Calculations on potassium uranium iodide (KUI6) (space group C2/m) with r2SCAN+rVV10 yield a largest sphere-integrated spin magnetic moment of 1.43 Bohr magnetons.
Calculations on C-type Dy2O3 with r²SCAN yield a bulk modulus of 156 GPa. Experimentally, it has a bulk modulus of 150 GPa (293 K).